Simulation summary

At the r²SCAN+D3 level, amorphous Sb18Te82 (remark: a learned potential made the glass) shows a theoretical E_gap (excl. tail states) of 0.842 eV.